{"formula": "cubic LiCu3", "sg": "Pm-3m", "xc": "HSE06 hybrid DFT", "volume of the unit cell [Å³]": 48.55, "number of atoms in the cell": 4}
{"formula": "hexagonal Nb2ZrN3", "sg": "P6_3/mmc", "xc": "r2SCAN meta-GGA", "volume of the unit cell [Å³]": 134.0, "number of atoms in the cell": 12}
{"formula": "hexagonal silicon(IV) selenide", "sg": "P6_322", "xc": "N12", "volume of the unit cell (12 atoms) [Å³]": 400.1}
{"formula": "monoclinic antimonic oxide", "sg": "C2/c", "xc": "DFT-LDA", "volume of the unit cell (Z = 4) [Å³]": 324.0}
{"formula": "monoclinic BaThP2O8", "sg": "C2/c", "xc": "r2SCAN meta-GGA", "volume of the unit cell (Z = 4) [Å³]": 650.4, "volume per atom [Å³]": 13.55}
{"formula": "K2NbI2Br4", "sg": "C2/m", "xc": "r2SCAN+rVV10", "volume of the unit cell [Å³]": 610.7, "number of formula units Z": 2, "volume per atom [Å³]": 33.93}
{"formula": "D022-GaMn3", "sg": "I4/mmm", "xc": "r2SCAN meta-GGA", "remark": "not the ground state", "volume of the unit cell [Å³]": 103.0, "number of formula units Z": 2}
{"formula": "orthorhombic Ti2N2O", "sg": "Cmc2_1", "xc": "SevenNet-l3i5 (machine-learned potential)", "volume of the unit cell (Z = 4) [Å³]": 335.3}
{"formula": "cubic ZnMoZrHf", "sg": "F-43m", "xc": "r2SCAN meta-GGA", "volume of the unit cell [Å³]": 293.5, "number of formula units Z": 4, "volume per atom [Å³]": 18.35}
{"formula": "orthorhombic Bi4Ba3Li4", "sg": "Immm", "xc": "r2SCAN meta-GGA", "volume of the unit cell [Å³]": 675.4, "number of atoms in the cell": 22}
{"formula": "ZrSnTe", "sg": "I4/mmm", "xc": "r2SCAN meta-GGA", "volume of the unit cell [Å³]": 295.4, "number of atoms in the cell": 12}
{"formula": "Sr3Y4O9", "sg": "R32", "xc": "r2SCAN+rVV10", "volume of the unit cell (hexagonal axes) [Å³]": 767.5, "number of atoms in the cell": 48}